1. Sr4Mg3Ga2 in C2/m: r2SCAN meta-GGA width of hyperbolic range 0.00 eV, mean interband ε2 from 800 to 2500 nm 40
2. Li(110) (Im3̄m) grown on BaAu₂P₄(011) (Fddd): r2SCAN+rVV10 (remark: this method failed a lab check: work of separation) work of separation 1.75 J/m²
3. Ca₈Pt₂Sn in #12: r2SCAN meta-GGA formation energy -0.61 eV/atom
4. SrSn₂As₂ in #166: HSE06 with spin-orbit coupling inversion energy by HSE06 (negative if inverted) -0.06 eV